Q: What does r2SCAN meta-GGA give for InAg₂Mg₆ (Immm)?
A: The convex hull distance ΔE_hull is 41 meV atom⁻¹, the cohesive energy is 2.16 eV atom⁻¹, the DOS(E_F) is 0.31 per eV per atom, the bare Sommerfeld coefficient is 6.66 mJ/(mol K²) and the density is 4.09 g/cc.

Task: estimate the PBEsol+DMFT result for SnInTi₆ (Pm-3).
Answer: Sommerfeld coefficient γ 42.728 mJ/(mol K²)